Simulation summary

- CaAlSiO4(OH) (space group P212121, #19): r2SCAN piezoelectric stress coefficient e33 maximized over crystal orientation 0.11 C m⁻², max. longitudinal piezo coefficient d 0.7 pC/N, largest shear piezoelectric strain coefficient 2.6 pC/N, magnitude of the hydrostatic piezoelectric strain constant 0.0 pC/N, maximum longitudinal piezoelectric voltage coefficient 8.4 mV m/N, square of the maximum thickness-mode electromechanical coupling factor 0.1 %
- La2BiO5 (space group C2, #5): r2SCAN piezoelectric stress coefficient e33 maximized over crystal orientation 0.60 C m⁻², max. longitudinal piezo coefficient d 7.5 pC/N, magnitude of the hydrostatic piezoelectric strain constant 1.9 pC/N, maximum longitudinal piezoelectric voltage coefficient 55.3 mV m/N, square of the maximum thickness-mode electromechanical coupling factor 2.3 %, maximum thickness-shear-mode (TSM) coupling coefficient k² 1.7 %
- BaAg2SiSe4 (space group I222): r²SCAN+rVV10 and r²SCAN piezoelectric stress coefficient e33 maximized over crystal orientation 0.06 C m⁻², max. longitudinal piezo coefficient d 1.7 pC/N, largest shear piezoelectric strain coefficient 8.4 pC/N, magnitude of the hydrostatic piezoelectric strain constant 0.0 pC/N, maximum longitudinal piezoelectric voltage coefficient 17.0 mV m/N, square of the maximum thickness-mode electromechanical coupling factor 0.1 %
- Y3Au3Bi4 (space group I-43d, #220): r²SCAN+rVV10 and r²SCAN piezoelectric stress coefficient e33 maximized over crystal orientation 0.90 C m⁻², max. longitudinal piezo coefficient d 11.1 pC/N, largest shear piezoelectric strain coefficient 19.2 pC/N, magnitude of the hydrostatic piezoelectric strain constant 0.0 pC/N, maximum longitudinal piezoelectric voltage coefficient 31.8 mV m/N, square of the maximum thickness-mode electromechanical coupling factor 1.8 %